tetragonal Pr₂O₂Te (102)/orthorhombic BaTiO₃ (100) heterojunction
functional: r²SCAN+rVV10 with HSE06 band edges
remark: 4f levels left out
VBO (film − the substrate): 2.66 eV
CBO (film − the substrate): 1.39 eV

F-43m InAs(110) on F-43m CuI(110)
functional: r²SCAN+rVV10
remark: not checked against measurements
VBO (film − the substrate): -0.32 eV
CBO (film − the substrate): -1.83 eV

I4/mmm Ba2ZnN2(001) on P3121 Se(10-10)
functional: r²SCAN+rVV10 with HSE06 band edges
VBO (film − the substrate): 0.41 eV
CBO (film − the substrate): 0.02 eV

rhombohedral GeSb₂Te₄ (0001)/cubic Si (111) heterojunction
functional: r²SCAN+rVV10 with HSE06 band edges
VBO (film − the substrate): 0.555 eV

rhombohedral NaHoS₂ (0001)/orthorhombic Cs₂S₃ (110) heterojunction
functional: r²SCAN+rVV10 with HSE06 band edges
remark: 4f levels left out
VBO (film − the substrate): -0.719 eV
CBO (film − the substrate): -0.0251 eV

tetragonal CdSnAs₂ (101)/cubic HfPdSn (110) heterojunction
functional: r²SCAN+rVV10 with HSE06 band edges
VBO (film − the substrate): -0.19 eV
CBO (film − the substrate): -0.58 eV

F-43m CdTe(100) on F-43m AgI(100), fit 2
functional: r²SCAN+rVV10
remark: not checked against measurements
VBO (film − the substrate): -0.29 eV
CBO (film − the substrate): -0.91 eV

F-43m GaAs(110) on Pnma SrSnO3(001)
functional: r²SCAN+rVV10 with HSE06 band edges
VBO (film − the substrate): 3.61 eV
CBO (film − the substrate): 1.35 eV

F-43m AlAs(110) on P-4m2 AlGaAs2(100) [zincblende (110)]
functional: r²SCAN+rVV10 with HSE06 band edges
remark: not checked against measurements
VBO (film − the substrate): -0.31 eV
CBO (film − the substrate): -0.08 eV

cubic BaSe (100)/cubic Si (100) heterojunction, coincidence cell 2
functional: r²SCAN+rVV10 with HSE06 band edges
VBO (film − the substrate): -1.79 eV
CBO (film − the substrate): -0.242 eV

hexagonal AlN (10-10)/trigonal Rb₂PtC₂ (11-20) heterojunction, coincidence cell 2
functional: r²SCAN+rVV10 with HSE06 band edges
VBO (film − the substrate): -2.04 eV
CBO (film − the substrate): 2.11 eV

cubic CdS (111)A/rhombohedral ZnGeO₃ (0001) heterojunction
functional: r²SCAN+rVV10 with HSE06 band edges
VBO (film − the substrate): 1.52 eV
CBO (film − the substrate): -0.831 eV

rhombohedral MgTiO₃ (0001)/tetragonal OsAl₂ (101) heterojunction
functional: r²SCAN+rVV10 with HSE06 band edges
VBO (film − the substrate): -4.66 eV
CBO (film − the substrate): -0.43 eV

trigonal SnSe₂ (0001)/tetragonal ScVO₄ (101) heterojunction
functional: r²SCAN+rVV10 with HSE06 band edges
VBO (film − the substrate): 0.668 eV
CBO (film − the substrate): -2.20 eV

trigonal CaCd₂As₂ (0001)/hexagonal WSe₂ (0001) heterojunction
functional: r²SCAN+rVV10 with HSE06 band edges
VBO (film − the substrate): 1.07 eV
CBO (film − the substrate): 0.56 eV

I-42d ZnGeAs2(110) on I-42d AgInS2(110)
functional: r²SCAN+rVV10 with dielectric-dependent hybrid r²SCAN band edges
remark: not checked against measurements
VBO (film − the substrate): 1.10 eV
CBO (film − the substrate): 0.32 eV

HfO₂ (210) [Pca2₁]/rhombohedral RbHoSe₂ (10-14) heterojunction
functional: r²SCAN+rVV10 with HSE06 band edges
remark: 4f levels left out
VBO (film − the substrate): -2.53 eV
CBO (film − the substrate): 0.942 eV

tetragonal AlInAs₂ (100) [zincblende (110)]/tetragonal CdSnP₂ (110) heterojunction
functional: r²SCAN+rVV10
remark: not checked against measurements
VBO (film − the substrate): 0.16 eV
CBO (film − the substrate): 0.46 eV

monoclinic SnNb₂O₆ (100)/monoclinic HfZrO₄ (10-2) [ferroelectric hafnia (210)] heterojunction
functional: r²SCAN+rVV10 with HSE06 band edges
VBO (film − the substrate): 1.46 eV
CBO (film − the substrate): -1.78 eV

rhombohedral SrZrN₂ (10-14)/rhombohedral InSe (0001) heterojunction
functional: r²SCAN+rVV10 with HSE06 band edges
VBO (film − the substrate): 0.99 eV
CBO (film − the substrate): 1.01 eV

R-3c In5Cl9(01-12) on Pnma SnSe(100)
functional: r²SCAN+rVV10 with HSE06 band edges
VBO (film − the substrate): -2.72 eV
CBO (film − the substrate): -0.0172 eV

tetragonal AgGaS₂ (101)/cubic PbTiO₃ (110) heterojunction
functional: r²SCAN+rVV10 with HSE06 band edges
VBO (film − the substrate): 0.543 eV
CBO (film − the substrate): 0.107 eV

cubic CaF₂ (111)/cubic MgSe (100) heterojunction
functional: r²SCAN+rVV10 with HSE06 band edges
VBO (film − the substrate): -5.44 eV
CBO (film − the substrate): 1.51 eV

cubic ZnSe (110)/cubic LaP (100) heterojunction
functional: r²SCAN+rVV10 with HSE06 band edges
VBO (film − the substrate): -0.903 eV
CBO (film − the substrate): 1.36 eV